Q: What does SCAN give for rocksalt cadmium sulfide in Fm-3m?
A: The cell volume (Z = 4) is 161.1 Å³.

Task: estimate the PBEsol result for rhombohedral ZnLaPO in R-3m.
Answer: cell volume (hexagonal axes) 430.3 Å³, number of formula units Z 6 and volume per atom 17.93 Å³

Task: estimate the r2SCAN result for cubic Ag6MgCa12 in Im-3.
Answer: cell volume 1208 Å³ and number of atoms in the cell 38

Q: What does PBEsol give for tetragonal Pb3Cu3VTi in P4mm?
A: The cell volume (8 atoms) is 143.3 Å³ and the volume per atom is 17.92 Å³.

Q: What does r2SCAN give for Hf4LiCu in Cmmm?
A: The cell volume is 228.0 Å³, the number of formula units Z is 2 and the volume per atom is 19.00 Å³.

Task: estimate the r2SCAN result for monoclinic AuAg2Ba8 in C2/m.
Answer: cell volume 1147 Å³ and number of atoms in the cell 22

Q: What does r2SCAN+rVV10 give for hexagonal ThCsSe2 in P63/mmc?
A: The cell volume (8 atoms) is 264.6 Å³.

Task: estimate the BLYP result for orthorhombic NiCoSi2 in Pmn21.
Answer: cell volume 101.6 Å³ and number of formula units Z 2